First-principles data

With r²SCAN with HSE06 band edges, we obtain for antisite Ta on the Ag sublattice in TaAgS3 (space group Cmcm, No. 63) (at the chemical potential limit most favorable to the defect) (remark: further charges may be stable) an E_form at the VBM (q = +3) of 4.01 eV, an E_form at the VBM (q = +2) of 3.62 eV and an E_form at the VBM (q = +1) of 3.68 eV. With r²SCAN, we obtain for SnP (space group P4/mmm, No. 123) a D(EF) with spin-orbit interaction of 0.24 per eV per atom. With r²SCAN, we obtain for a dilute Sn impurity in AgCu4Zr (space group F-43m, No. 216) (remark: it replaces Ag) a solution enthalpy at the solid solubility limit of 0.09 eV and a solute misfit volume of 4.0 Å³ per solute atom. With r²SCAN+rVV10, we obtain for CaRb3Ge2Cl9 (space group P-3m1, No. 164) a Cl 3p-band center vs. VBM (occupied states) of -3.11 eV.